formula  symmetry  case  method  remark  surface energy σ [J m-2]
Mg3RhPt2  P-3m1  (10-10) surface, 11.4 Å film  DFT (LDA)  doubtful: it includes the strain energy of another functional's geometry  2.03
(01-12)-oriented Hf₃O surface  R-3c, #167  -  DFT (r2SCAN)  -  2.22
(110)-oriented TiPt₂ surface  Immm, #71  -  DFT (r2SCAN)  -  1.74
Al4SiC4  P63mc  (21-30) surface, ending in Al3C2 over Al2Si2C4  DFT (r2SCAN)  -  1.97